Simulation summary

Ga4 In4 S3 Se5 (P3m1, trigonal) / PET-OMat-S+D3(BJ) (machine-learned potential) / G_VRH 16.44 GPa / Young's modulus E in the Hill approximation 41.66 GPa / elastic stiffness coefficient c11 76.09 GPa / elastic stiffness coefficient c12 23.05 GPa / elastic stiffness coefficient c13 10.84 GPa / elastic stiffness coefficient c33 41.70 GPa
Pt2 S1 Se3 (Pm, monoclinic), 2D slab, thickness of 2 layers / optB88-vdW / cleavage energy 0.4 J m⁻²
Ag1 Br1 H3 N1 (P2_1/m, monoclinic) / r²SCAN+D4 / static dielectric constant ε_0 7
Ac2 Ag1 O4 (I4/mmm, tetragonal), double counting: following, kelvin: 600 / PBEsol+DMFT at 600 K / magnetic-ion contribution to the states at the poorer edge of the DMFT gap (0 if there is no gap or a wide band sets it) 0.0 %
Ge1 Mn1 Te2 (Pm, monoclinic) / r²SCAN+rVV10, averaged at 300 K / average hole effective mass 0.12 m_e
Br3 Cd3 Cl5 Hg1 (Cm, monoclinic), 2D slab, 1-layer / PBE+D3(BJ) / cleavage energy 0.2 J m⁻²
Ga5 Pd1 Sr3 (P-62m, hexagonal) / r²SCAN, from the optical spectrum / Drude plasma frequency 4.37 eV
BC4 (R-3m) / PBE / mass density 3.22 g cm⁻³ / energy above the convex hull of competing phases 300 meV atom⁻¹ / atomisation energy per atom 7.27 eV atom⁻¹ / DOS at E_F 0.15 per eV per atom
La1 Na2 O4 Y1 (C2/m, monoclinic), uniaxial [100] strain of -1% / r2SCAN / cell length a 11.08 Å / unit cell dimension b 3.514 Å / c-axis lattice parameter 6.171 Å / mass density 4.737 g cm⁻³ / mean NN distance 2.353 Å / distance from lanthanum to the closest atom in its first coordination shell 2.413 Å
CsSn2Cl5 (I4/mcm) / r²SCAN+rVV10 / E_f -1.5 eV atom⁻¹
L12 TiPt3 / PBE (remark: doubtful) / density of electronic states g(E) within roughly 0.2 eV on either side of the Fermi level 0.386 states/eV per atom
Ag3 As1 Se4 (I-43m, cubic) / r2SCAN / E_f 0.0 eV atom⁻¹